With DFT (r2SCAN), we obtain for K2GeS6O21 (P-3) an E_f of -1.50 eV per atom.